DFT results

Q: What does r2SCAN with HSE06 band edges give for terbium incorporated on the indium sublattice in tetragonal ordered In0.5Al0.5N (I-42d, tetragonal)?
A: The number of unpaired electrons outside 4f shells in charge state +1 is 1 and the number of unpaired electrons outside 4f shells in charge state 0 is 0.00.

Q: What does r2SCAN with HSE06 band edges give for B on Dy's site in Dy2O3 (Ia-3) (site 8a at 0 0 0)?
A: The number of unpaired electrons outside 4f shells in charge state +4 is 0.00, the number of unpaired electrons outside 4f shells in charge state +1 is 1, the number of unpaired electrons outside 4f shells in charge state 0 is 0.00 and the number of unpaired electrons outside 4f shells in charge state -1 is 1.

Q: What does r2SCAN+rVV10 with HSE06 band edges give for erbium at the palladium position in monoclinic PdSeO3 (palladium selenite) (No. 11) (remark: further charges may be stable)?
A: The number of unpaired electrons outside 4f shells in charge state +1 is 0.00 and the number of unpaired electrons outside 4f shells in charge state 0 is 1.

Task: estimate the r2SCAN with HSE06 band edges result for Zr_Er in Er2HfS5 (Pnma) (remark: further charges may be stable).
Answer: number of unpaired electrons outside 4f shells in charge state +1 0.00 and number of unpaired electrons outside 4f shells in charge state 0 1

Task: estimate the r2SCAN with HSE06 band edges result for Zr_Sm in CsSm(CO3)2 (C2/c).
Answer: number of unpaired electrons outside 4f shells in charge state +1 0.00 and number of unpaired electrons outside 4f shells in charge state 0 1

Task: estimate the r2SCAN with HSE06 band edges result for Gd_Al in corundum (Al2O3).
Answer: number of unpaired electrons outside 4f shells in charge state +1 1 and number of unpaired electrons outside 4f shells in charge state 0 0.00

Q: What does r2SCAN with HSE06 band edges give for Er_Mg in Rb4Mg3H10 (Cmce) (Wyckoff site 8f, x = 0, y = 0.12, z = 0.84)?
A: The number of unpaired electrons outside 4f shells in charge state +1 is 0.00, the number of unpaired electrons outside 4f shells in charge state 0 is 1 and the number of unpaired electrons outside 4f shells in charge state -1 is 2.

Task: estimate the r2SCAN with HSE06 band edges result for Ho on Ca's site in Sr6CaHf(BO3)6 (R-3).
Answer: number of unpaired electrons outside 4f shells in charge state +1 0.00, number of unpaired electrons outside 4f shells in charge state 0 1 and number of unpaired electrons outside 4f shells in charge state -1 0.00